r2SCAN+rVV10 run on GaMgOx glass (Ga:Mg = 95:5) (remark: a learned potential made the glass) finished: density = 5.14 g cm⁻³
LDA run on SiTe₂ [Ibam, No. 72], under biaxial strain of -1.5% in the (001) plane finished: softest optical mode frequency at q = 0 (negative if unstable) = 52.57 cm⁻¹
PBEsol run on K₂LiScCl₆ [I4/m, No. 87] finished: E_form = -2.10 eV atom⁻¹
r2SCAN run on UReC₂ [Pnma, No. 62], (100)-oriented surface, URe termination above C finished: surface energy σ = 2.94 J/m^2
r2SCAN run on Ag3Mg4Mo6O24 [P-1] finished: total magnetic moment per atom = 0.03 Bohr magnetons per atom
r2SCAN run on rock-salt LaO finished: visible light transmittance of a 10 nm film = 73 %, average imaginary part of the interband relative permittivity (800–2500 nm) = 0.79
r2SCAN run on SrNi₄In₂ [I4/mcm, No. 140] finished: E_form = -0.19 eV atom⁻¹
r2SCAN run on amorphous HfZnO3 on Si (remark: a learned potential made the glass; this method failed its lab check) finished: volumetric mass density of the gate dielectric = 7.639 g cm⁻³, relative permittivity of the insulating film at optical frequencies = 3.989